Calculated properties

When InAl3Se4 (space group Cm) is calculated with DFT (LDA), the conventional cell volume is 405.1 Å³ and the number of formula units Z is 2.
When Cu3SiO5 (space group Pmn21) is calculated with DFT (r2SCAN), the unit cell volume (Z = 2) is 193.5 Å³.
We ran DFT (PBE) on AlRbO2 (space group Fd-3m) and found that its cell volume V is 536.5 Å³, its number of atoms in the cell is 32 and its volume per atom is 16.77 Å³.
We ran DFT (r2SCAN) on Zr2CaN3 (space group P-3m1) and found that its unit cell volume (Z = 1) is 76.86 Å³.
We ran DFT (PBEsol) on AlRbSbH (space group R3m) and found that its cell volume (hexagonal axes, Z = 3) is 321.9 Å³ and its volume per atom is 26.82 Å³.
When Be3CaO4 (space group P-62c) is calculated with DFT (r2SCAN), the conventional cell volume is 155.8 Å³ and the number of formula units Z is 2.
We ran DFT (r2SCAN) on Ti2Ge5C7 (space group R3m) and found that its volume of the conventional unit cell (hexagonal axes, Z = 3) is 516.9 Å³ and its volume per atom is 12.31 Å³.
When Na5In3O4 (space group I4/mmm) is calculated with DFT (PBEsol), the cell volume is 404.7 Å³ and the number of atoms in the cell is 24.
When AsSeCl (space group P63mc) is calculated with DFT (LDA), the volume of the unit cell (Z = 2) is 135.6 Å³.
When GeS2O8 (space group C2/m) is calculated with rVV10, the unit-cell volume (Z = 2) is 282.1 Å³ and the volume per atom is 12.82 Å³.
When TcTe2O6 (space group P-421m) is calculated with DFT (r2SCAN), the cell volume V (Z = 2) is 268.0 Å³.
We ran MACE-MPA-0 (machine-learned potential) on In3PAsSb (space group Imm2) and found that its conventional cell volume is 367.7 Å³, its number of atoms in the cell is 12 and its volume per atom is 30.64 Å³.
When Ni6VGe6 (space group P6/mmm) is calculated with PET-OMat-S (machine-learned potential), the volume of the unit cell (13 atoms) is 171.6 Å³ and the volume per atom is 13.20 Å³.
We ran DFT (r2SCAN) on NiThSi3 (space group I4mm) and found that its cell volume is 164.5 Å³ and its number of atoms in the cell is 10.
We ran r2SCAN0 on magnetite (Fe3O4) and found that its volume of the conventional unit cell is 589.7 Å³, its number of atoms in the cell is 56 and its volume per atom is 10.53 Å³.
When HfSSe (space group P3m1) is calculated with PET-OMAD-S+D3(BJ) (machine-learned potential), the unit cell volume (Z = 1) is 64.20 Å³ and the volume per atom is 21.40 Å³.